Computed values

We ran r2SCAN+U on Tl-2234 (TBCCO-2234) and found that its Cu-site μ_spin magnitude (incl. SOC) is 0.55 Bohr magnetons.
When Sb in Im-3m is calculated with r2SCAN+rVV10, the heat of formation is 0.32 eV/atom. In experiments on Sb (amorphous, IV, explosive), the formation enthalpy is 2.54 kcal/mol, or 0.11 eV/atom (298 K, relative to crystalline Sb III).
We ran DFT-r2SCAN on Sc4Zn3Ge in R-3m, No. 166 and found that its Sc 3d electron count per atom (filled states) is 2.1, its centroid of the occupied Sc 3d PDOS (EF = 0) is -1.73 eV, its Zn 3d electron count per atom (filled states) is 9.9, its centroid of the occupied Zn 3d PDOS (EF = 0) is -7.39 eV, its Ge 4s electron count per atom (filled states) is 1.5 and its centroid of the occupied Ge 4s PDOS (EF = 0) is -9.04 eV.
We ran r2SCAN with HSE06 band edges on substitutional Cl on the O site in Sr2ZrO4 in Pbam, No. 55 (site 4g at 0.21 0.05 0, in the growth that favours it most) (remark: further charges may be stable) and found that its formation energy in the +1 charge state with the Fermi level at the valence band maximum is -2.80 eV and its formation energy in the 0 charge state with the Fermi level at the valence band maximum is 1.72 eV.
We ran DFT-r2SCAN on Hf2Zn2Al in P4/mbm, No. 127 and found that its 450 nm reflectance is 54 %, its 550 nm reflectance is 52 %, its 633 nm reflectance is 55 % and its 650 nm reflectance is 57 %.
We ran r2SCAN+rVV10 on K2LiSbS4 in I-42m, No. 121 and found that its nearest-neighbour bond length d(Sb–S) is 2.35 angstrom, its nearest-neighbour bond length d(Li–S) is 2.56 angstrom and its nearest-neighbour bond length d(K–S) is 3.23 angstrom.
We ran DFT-r2SCAN on the (1 0 0) surface plane of Cu2HgSiSe2S2 in C2, No. 5 (outermost layer a half-occupied layer of Cu, subsurface Se, from the bulk band edges) and found that its valence band maximum below the vacuum level is 4.82 eV.
We ran r2SCAN+rVV10 with HSE06 band edges on H in an interstitial position in MgCdTe2 in P3m1, No. 156 (in the growth that favours it most) and found that its formation energy in the +1 charge state with the Fermi level at the valence band maximum is 0.85 eV and its formation energy in the -1 charge state with the Fermi level at the valence band maximum is 3.08 eV.
We ran DFT-r2SCAN on Y2RhIrGa in Imm2, No. 44 (remark: metallic, and in good metals electrons carry most of the heat) and found that its ratio of bulk modulus to shear modulus is 3.17, its longitudinal wave velocity is 4.40 km/s, its transverse sound velocity is 2.07 km/s, its Debye velocity is 2.33 km/s, its θ_Debye is 256 K and its amorphous limit of the lattice thermal conductivity is 0.64 W/m·K.
We ran DFT-PBEsol on Y3Rh2ZnIn3 in P-62m, No. 189 and found that its mean atomic volume is 20.8 Å³ per atom.
We ran DFT-r2SCAN on Ca3Au4Zn2In2 in P-3m1, No. 164 and found that its Au 5d electron count per atom (filled states) is 9.8, its centroid of the occupied Au 5d PDOS (EF = 0) is -4.81 eV, its Zn 3d electron count per atom (filled states) is 10, its centroid of the occupied Zn 3d PDOS (EF = 0) is -7.45 eV, its In 5s electron count per atom (filled states) is 1.4 and its centroid of the occupied In 5s PDOS (EF = 0) is -5.21 eV.
We ran r2SCAN+rVV10 on the Rh(111) (Fm-3m)/AlPO4(0001) (P3_121) interface (remark: this method failed a lab check: work of separation) and found that its work of separation is 1.27 J m⁻².
When Cs2Sr2USe6 in C2/m, No. 12 is calculated with r2SCAN+rVV10, the mean atomic volume is 37.0 Å³ per atom.
When Co2Se in Cmcm, No. 63 is calculated with r2SCAN+rVV10, the theoretical band gap of the monolayer is 0.00 eV.
When Tl3Nd2NpS6 in C2/m, No. 12 is calculated with r2SCAN+rVV10 shifted to the HSE06 gap (remark: 4f levels left out), the theoretical absorption threshold measured from the band-gap energy is 0.03 eV, the direct optical absorption onset E_onset at 10 μm⁻¹ is 2.48 eV, the direct contribution to the absorption coefficient at 589 nm is 0.00 per μm and the ideal PCE at 0.5 μm absorber thickness (direct transitions only) is 15.3 %.
We ran DFT-r2SCAN on PtAl4B in I4_1/amd, No. 141 and found that its g(EF) is 0.31 per eV per atom.